compound, space group, method, result
Tl2Pb2USe6, No. 12, r2SCAN+rVV10, conventional cell volume (22 atoms) 696.1 Å³
CuAl2O4, No. 141, r2SCAN+U+rVV10, volume of the conventional unit cell (28 atoms) 259.8 Å³